Simulation summary

Q: What does r2SCAN+rVV10 give for Br6CsPuSc (C2, No. 5)?
A: The sizes of spin moments (with spin-orbit coupling, Sc) is 0.34 μB, the sizes of spin moments (with spin-orbit coupling, Pu) is 5.02 μB and the net spin moment (with spin-orbit coupling) is 5.86 μB per formula unit.

Task: estimate the DFT (r2SCAN) result for Ac2HO6Ru (P2_1/c, No. 14).
Answer: sizes of spin moments (with spin-orbit coupling, Ru) 1.54 μB

Task: estimate the r2SCAN+rVV10 result for Cl3FU (C2/m, No. 12).
Answer: sizes of spin moments (with spin-orbit coupling, U) 1.58 μB and net spin moment (with spin-orbit coupling) 1.92 μB per formula unit

Q: What does DFT (r2SCAN) give for CoNiRuW (Pmmm, No. 47)?
A: The sizes of spin moments (with spin-orbit coupling, Co) is 1.49 μB.

Q: What does r2SCAN+U give for Mn2V3W(PO4)6 (P1)?
A: The sizes of spin moments (with spin-orbit coupling, Mn) is 4.31 μB, the sizes of spin moments (with spin-orbit coupling, V) is 1.51 μB and the sizes of spin moments (with spin-orbit coupling, W) is 0.43 μB.

Q: What does r2SCAN+U+rVV10 give for AuBrCl3Fe (P1, No. 1)?
A: The sizes of spin moments (with spin-orbit coupling, Fe) is 3.82 μB and the sizes of spin moments (with spin-orbit coupling, Cl) is 0.13 μB.

Task: estimate the r2SCAN+rVV10 result for In2SnTe4U (P2/m, No. 10).
Answer: sizes of spin moments (with spin-orbit coupling, U) 2.31 μB

Q: What does DFT (r2SCAN) give for cubic Laves phase GdIr2?
A: The sizes of spin moments (with spin-orbit coupling, Gd) is 7.08 μB and the net spin moment (with spin-orbit coupling) is 6.97 μB per formula unit.

Q: What does DFT (r2SCAN) give for AgAu6Mn2 (C2/m, No. 12)?
A: The sizes of spin moments (with spin-orbit coupling, Mn) is 4.28 μB.

Task: estimate the r2SCAN+U result for InO6SbV (C2/c, No. 15).
Answer: sizes of spin moments (with spin-orbit coupling, V) 0.81 μB and net spin moment (with spin-orbit coupling) 1.00 μB per formula unit

Task: estimate the DFT (r2SCAN) result for Cu6MnTaSe8 (F-43m).
Answer: sizes of spin moments (with spin-orbit coupling, Mn) 2.92 μB

Q: What does r2SCAN+U give for MnO6SnY2 (R3, No. 146)?
A: The sizes of spin moments (with spin-orbit coupling, Mn) is 4.18 μB.

Task: estimate the DFT (r2SCAN) result for Ce2N6NpZr (P2_1/c, No. 14).
Answer: sizes of spin moments (with spin-orbit coupling, Np) 0.96 μB

Q: What does r2SCAN+rVV10 give for In3NpBr7 (Cm)?
A: The sizes of spin moments (with spin-orbit coupling, Np) is 2.90 μB and the net spin moment (with spin-orbit coupling) is 2.88 μB per formula unit.

Task: estimate the DFT (r2SCAN) result for FeRuIr (Imm2).
Answer: sizes of spin moments (with spin-orbit coupling, Fe) 2.91 μB

Task: estimate the DFT (r2SCAN) result for AlO6OsPb (P312, No. 149).
Answer: sizes of spin moments (with spin-orbit coupling, Os) 0.42 μB

Task: estimate the DFT (r2SCAN) result for CaCoGe2Pt (I-4m2, No. 119).
Answer: sizes of spin moments (with spin-orbit coupling, Co) 1.42 μB

Q: What does DFT (r2SCAN) give for EuO6RuTe (P-31c, No. 163)?
A: The sizes of spin moments (with spin-orbit coupling, Eu) is 6.31 μB, the sizes of spin moments (with spin-orbit coupling, Ru) is 0.89 μB and the net spin moment (with spin-orbit coupling) is 4.98 μB per formula unit.

Task: estimate the DFT (r2SCAN) result for Ga3TaZr4 (I4/mcm, No. 140).
Answer: sizes of spin moments (with spin-orbit coupling, Zr) 0.32 μB

Q: What does DFT (r2SCAN) give for Ir3Ni (Imm2, No. 44)?
A: The sizes of spin moments (with spin-orbit coupling, Ni) is 0.98 μB, the sizes of spin moments (with spin-orbit coupling, Ir) is 0.31 μB and the net spin moment (with spin-orbit coupling) is 1.86 μB per formula unit.

Q: What does r2SCAN+rVV10 give for Cs3TlCa2Br9 (P-3m1)?
A: The sizes of spin moments (with spin-orbit coupling, Tl) is 0.26 μB.

Q: What does r2SCAN+U give for CoO6OsRa (P312, No. 149)?
A: The sizes of spin moments (with spin-orbit coupling, Os) is 0.40 μB.

Q: What does DFT (r2SCAN) give for YbB2 (P6/mmm)?
A: The sizes of spin moments (with spin-orbit coupling, Yb) is 0.20 μB.

Q: What does DFT (r2SCAN) give for Na4S8UY3 (R-3m, No. 166)?
A: The sizes of spin moments (with spin-orbit coupling, U) is 2.38 μB.